Computed values

1. U₃CeO₈ (Cmmm): HSE unit cell volume 324.2 Å³, number of atoms in the cell 24, volume per atom 13.51 Å³
2. CuPd₂Ca (I4/mmm): r²SCAN cell volume V 264.0 Å³, number of formula units Z 4